WHfSrO₆ (P3̄1c), T/K = 600; r²SCAN; cutoff frequency for 50% of the phonon heat transport in 100 nm grains 54 1/cm; cutoff frequency for 90% of the phonon heat transport in 100 nm grains 203 1/cm
monoclinic NiP2 (C2/c), at 600 K; r²SCAN; cutoff frequency for 50% of the phonon heat transport in 100 nm grains 137 1/cm; cutoff frequency for 90% of the phonon heat transport in 100 nm grains 232 1/cm
Mg₇Cu₂O₉ (P1̄), T/K = 300; r²SCAN; cutoff frequency for 50% of the phonon heat transport in 100 nm grains 135 1/cm; cutoff frequency for 90% of the phonon heat transport in 100 nm grains 377 1/cm
CuCaAs (P6₃/mmc), T/K = 600; r²SCAN; cutoff frequency for 50% of the phonon heat transport in 100 nm grains 83 1/cm; cutoff frequency for 90% of the phonon heat transport in 100 nm grains 150 1/cm
CoP2 (P21/c), at 300 K; r²SCAN; cutoff frequency for 50% of the phonon heat transport in 100 nm grains 183 1/cm; cutoff frequency for 90% of the phonon heat transport in 100 nm grains 287 1/cm
NiZrF6 (R-3), at 300 K; r2SCAN+U; cutoff frequency for 50% of the phonon heat transport in 100 nm grains 72 1/cm; cutoff frequency for 90% of the phonon heat transport in 100 nm grains 212 1/cm
Mn₂VO₇P (Cm), T/K = 300; r2SCAN+U; cutoff frequency for 50% of the phonon heat transport in 100 nm grains 75 1/cm; cutoff frequency for 90% of the phonon heat transport in 100 nm grains 237 1/cm
HfNiF₆ (R3̄), T/K = 600; r2SCAN+U; cutoff frequency for 50% of the phonon heat transport in 100 nm grains 62 1/cm; cutoff frequency for 90% of the phonon heat transport in 100 nm grains 199 1/cm
NiZnGeO₄ (P4₁22), T/K = 300; r2SCAN+U; cutoff frequency for 50% of the phonon heat transport in 100 nm grains 93 1/cm; cutoff frequency for 90% of the phonon heat transport in 100 nm grains 210 1/cm
FePSe (P2₁/c), T/K = 600; r²SCAN; cutoff frequency for 50% of the phonon heat transport in 100 nm grains 127 1/cm; cutoff frequency for 90% of the phonon heat transport in 100 nm grains 264 1/cm
cinnabar-type mercury selenide, T/K = 300; r2SCAN+rVV10; cutoff frequency for 50% of the phonon heat transport in 100 nm grains 25 1/cm; cutoff frequency for 90% of the phonon heat transport in 100 nm grains 92 1/cm
Sr2ZnP2 (Ibam), at 600 K; r2SCAN+rVV10; cutoff frequency for 50% of the phonon heat transport in 100 nm grains 52 1/cm; cutoff frequency for 90% of the phonon heat transport in 100 nm grains 144 1/cm
molybdenum trichloride (P3̄1c), T/K = 600; r2SCAN+U+rVV10; cutoff frequency for 50% of the phonon heat transport in 100 nm grains 51 1/cm; cutoff frequency for 90% of the phonon heat transport in 100 nm grains 107 1/cm
rhombohedral ferric sulfate, T/K = 300; r2SCAN+U; cutoff frequency for 50% of the phonon heat transport in 100 nm grains 82 1/cm
MoW₃Se₂S₆ (P3m1), T/K = 600; r2SCAN+rVV10; cutoff frequency for 50% of the phonon heat transport in 100 nm grains 108 1/cm; cutoff frequency for 90% of the phonon heat transport in 100 nm grains 159 1/cm
K2TcI6 (P21/c), at 300 K; r2SCAN+rVV10; cutoff frequency for 50% of the phonon heat transport in 100 nm grains 17 1/cm; cutoff frequency for 90% of the phonon heat transport in 100 nm grains 180 1/cm
AlGaCu₂S₄ (I4̄2m), T/K = 300; r²SCAN; cutoff frequency for 50% of the phonon heat transport in 100 nm grains 60 1/cm; cutoff frequency for 90% of the phonon heat transport in 100 nm grains 126 1/cm
cobalt(II) fluorosulfate (P3̄), T/K = 300; r2SCAN+U+rVV10; cutoff frequency for 50% of the phonon heat transport in 100 nm grains 61 1/cm; cutoff frequency for 90% of the phonon heat transport in 100 nm grains 210 1/cm
HoRbS₂ (R3̄m), T/K = 300; r2SCAN+rVV10; cutoff frequency for 50% of the phonon heat transport in 100 nm grains 65 1/cm; cutoff frequency for 90% of the phonon heat transport in 100 nm grains 118 1/cm
Bi₂AcK₃S₆ (C2/m), T/K = 300; r2SCAN+rVV10; cutoff frequency for 50% of the phonon heat transport in 100 nm grains 46 1/cm; cutoff frequency for 90% of the phonon heat transport in 100 nm grains 109 1/cm
As2P (C2/m), at 600 K; r2SCAN+rVV10; cutoff frequency for 50% of the phonon heat transport in 100 nm grains 63 1/cm; cutoff frequency for 90% of the phonon heat transport in 100 nm grains 133 1/cm
MoNbSnO₆ (P4₂nm), T/K = 300; r2SCAN+U; cutoff frequency for 50% of the phonon heat transport in 100 nm grains 115 1/cm; cutoff frequency for 90% of the phonon heat transport in 100 nm grains 243 1/cm
TiMgSiO₅ (Cc), T/K = 600; r²SCAN; cutoff frequency for 50% of the phonon heat transport in 100 nm grains 101 1/cm; cutoff frequency for 90% of the phonon heat transport in 100 nm grains 473 1/cm
IrGaFeO₆ (P3̄1c), T/K = 600; r2SCAN+U; cutoff frequency for 50% of the phonon heat transport in 100 nm grains 79 1/cm; cutoff frequency for 90% of the phonon heat transport in 100 nm grains 254 1/cm
orthorhombic NiLi₂O₂, T/K = 600; r2SCAN+U; cutoff frequency for 50% of the phonon heat transport in 100 nm grains 156 1/cm; cutoff frequency for 90% of the phonon heat transport in 100 nm grains 300 1/cm
ilmenite SnTiO₃, T/K = 300; r2SCAN+rVV10; cutoff frequency for 50% of the phonon heat transport in 100 nm grains 55 1/cm; cutoff frequency for 90% of the phonon heat transport in 100 nm grains 245 1/cm
SrSbAsO6 (P312), at 300 K; r²SCAN; cutoff frequency for 50% of the phonon heat transport in 100 nm grains 90 1/cm; cutoff frequency for 90% of the phonon heat transport in 100 nm grains 287 1/cm
Lu2CCl2 (R-3m), at 600 K; r2SCAN+rVV10; cutoff frequency for 50% of the phonon heat transport in 100 nm grains 76 1/cm; cutoff frequency for 90% of the phonon heat transport in 100 nm grains 183 1/cm
SrAt2 (P-3m1), at 300 K; r2SCAN+rVV10; cutoff frequency for 50% of the phonon heat transport in 100 nm grains 27 1/cm; cutoff frequency for 90% of the phonon heat transport in 100 nm grains 111 1/cm
NiMgLa₂O₆ (R3̄), T/K = 600; r2SCAN+U; cutoff frequency for 50% of the phonon heat transport in 100 nm grains 109 1/cm; cutoff frequency for 90% of the phonon heat transport in 100 nm grains 426 1/cm
Cu₃AsSe₂S₂ (Fmm2), T/K = 300; r²SCAN; cutoff frequency for 50% of the phonon heat transport in 100 nm grains 46 1/cm; cutoff frequency for 90% of the phonon heat transport in 100 nm grains 97 1/cm
Ga₅P₃Te₃ (Pmm2), T/K = 600; r2SCAN+rVV10; cutoff frequency for 50% of the phonon heat transport in 100 nm grains 60 1/cm; cutoff frequency for 90% of the phonon heat transport in 100 nm grains 123 1/cm